Computed values

| formula | space group | system | method | remark | result |
|---|---|---|---|---|---|
| AgCu₃ | Pmma | - | r2SCAN meta-GGA | - | bulk modulus 142 GPa |
| CeBr₂Cl₂ | P2/c | - | r2SCAN meta-GGA | - | r2SCAN gap without the coupling 1.18 eV |
| film of I4₁/amd BaCu₂O₂(100) on R-3m Al₄C₃(0001) | - | - | r²SCAN+rVV10 with HSE06 band edges | - | valence offset (film less substrate) -0.598 eV; conduction offset (film less substrate) -0.156 eV |
| CrHfP | Pnma | - | r2SCAN meta-GGA | - | largest spin moment within a sphere 2.40 μB; best other order less best altermagnet -206 meV per magnetic atom |
| Li₃F₂Cl | P-3m1 | - | PET-MAD-S 1.6 (machine-learned potential) | - | volume 10.9 Å³ per atom |
| zinc diarsenide | P4₃2₁2 | O_As, 8b (0.0 0.98 0.87), allowed μi giving the lowest defect E_form | r²SCAN with HSE06 band edges | - | formation energy with Fermi level in mid gap 2.37 eV |
| CsSbClF₃ | I-42m | - | r2SCAN meta-GGA | - | highest polar longitudinal frequency 573 cm-1 |
| OsFrCl₆ | C2/c | - | r²SCAN+rVV10 | - | hole mass (along a) 3.5 m_e; hole mass (along b) 5.3 m_e; hole mass (normal to the ab plane) 39 m_e |
| NiGdGe₂ | Cmcm | - | r2SCAN meta-GGA | - | states at the Fermi level 0.40 per eV per atom |
| ZrVSi on Cd₂SeTe(001) | - | - | r²SCAN with HSE06 band edges | this method failed its lab check | electron barrier -0.01 eV; hole barrier 1.10 eV |
| PdAu2Zn6 | Immm | - | r2SCAN meta-GGA | - | plasma frequency 7.42 eV; rms Fermi velocity 10.5 ×10⁵ m/s; resistivity times mean free path 9.88 ×10⁻¹⁶ Ω m²; lowest plasma frequency 6.31 eV; highest plasma frequency 8.41 eV; resistivity times mean free path along best axis 8.06 ×10⁻¹⁶ Ω m² |
| Pr₂Br₅ | P2₁/m | - | r²SCAN+rVV10 and PBEsol | - | static dielectric constant 10.2 |
| Cd3BeS4 | I-42m | - | Boltzmann equation in r²SCAN | - | share of the lattice thermal conductivity that is tunnelling between modes at 300 K by the Boltzmann equation in r2SCAN 1.41 %; ratio of the best direction's lattice thermal conductivity to the worst's at 300 K by the Boltzmann equation in r2SCAN 1.14; lattice thermal conductivity in its worst direction at 300 K by the Boltzmann equation in r2SCAN 5.89 W/(m K); mean width of the phonons, as a share of their frequency, at 300 K by the Boltzmann equation in r2SCAN 1.29 %; mean lattice thermal conductivity in r2SCAN at 300 K 6.44 W/(m K) |
| Zn₄RuNi₅ | P4/mmm | - | r2SCAN meta-GGA | - | reflectance (450 nm) 58 %; reflectance (550 nm) 64 %; reflectance (633 nm) 65 %; reflectance (650 nm) 65 % |
| In₂Pt₈As | P4/mmm | - | r2SCAN meta-GGA | without LO-TO splitting | highest zone-center phonon frequency 226 cm⁻¹ |
| orthorhombic lanthanum gallium oxide | - | V_La, under the most favorable growth conditions for the defect | r²SCAN with HSE06 band edges | - | formation energy with Fermi level in mid gap 0.77 eV |